First-principles data

According to DFT-PBEsol, tetragonal YCo₄Sn₆(001) surface in I4̄2m (4.6 Å thick layer) has a density of electronic states g(E) within roughly 0.2 eV on either side of the Fermi level of 0.684 states/eV per atom.